DFT results

## gallium(II) selenide in P-3m1
evGW0 from r2SCAN results
least direct gap by evGW0: 2.03 eV
expt.: GaSe (ε, P-6m2): smallest direct gap = 2.13 eV (single crystal, 4.2 K, magneto-optical absorption)